Q: What does optB88-vdW give for GeO₈Si₂Ti (space group Immm) (under biaxial strain of -0.8% in the (001) plane)?
A: The mean atomic volume is 9 A^3/atom.

Task: estimate the r2SCAN meta-GGA result for CdSr₄Zn (space group P4/mmm).
Answer: interband part of Im ε(ω) at a photon energy of 0.5 eV 48, interband part of Im ε(ω) at a photon energy of 0.75 eV 31, interband part of Im ε(ω) at a photon energy of 1 eV 17, interband part of Im ε(ω) at a photon energy of 1.25 eV 15, interband part of Im ε(ω) at a photon energy of 1.5 eV 15 and interband part of Im ε(ω) at a photon energy of 2 eV 6.0

Task: estimate the r2SCAN meta-GGA result for B₄Cs₂O₉Si (space group C2).
Answer: theoretical direct band gap 5.36 eV

Q: What does r2SCAN+rVV10 give for La₃PS₆ (space group Cmc2₁)?
A: The elastic shear modulus is 17.6 GPa, the E is 47.0 GPa, the ν is 0.34, the mass density is 3.95 g/cm3, the bulk modulus is 47.3 GPa and the universal anisotropy factor A_U is 1.1.

Task: estimate the r2SCAN+rVV10 result for C₁₈H₁₈CoN₄O₆ (space group P1̄).
Answer: Co-site V_zz -13.9 ×10²¹ V/m², Co-site field-gradient asymmetry parameter 0.71, absolute value of the nuclear quadrupole coupling constant of cobalt 142 MHz and highest pure quadrupole resonance frequency of cobalt 28.7 MHz

Q: What does DFT (PBEsol) give for AuMg₄Pd₂Rh (space group R3̄m) (under uniaxial strain of +2% in the [0001] direction)?
A: The lowest zone-center optical phonon frequency (negative if imaginary) is 78.37 1/cm.

Task: estimate the r2SCAN+rVV10 result for amorphous B₅C₉₀N₅ (3.092 g/cc) (remark: a learned potential made the glass; this method failed its lab check; its conductivities tend to be low).
Answer: Allen-Feldman thermal conductivity at 300 K 2.22 W/m·K and thermal diffusivity (300 K) 1.08 mm²/s

Q: What does GW (G0W0@r2SCAN) give for MgSe₂Zn (space group Pmn2₁)?
A: The theoretical band gap E_g is 3.5 eV.